Calculated properties

| crystal | symmetry | functional | energy above hull [meV/atom] | cohesive energy [eV/atom] | states at Fermi level [per eV per atom] | unenhanced Sommerfeld coefficient [mJ/(mol K²)] | density [g/cm³] |
|---|---|---|---|---|---|---|---|
| Ru3Ni3Nb2 | Pmmm, #47 | r2SCAN | 3 | 5.95 | 0.69 | 13.04 | 10.37 |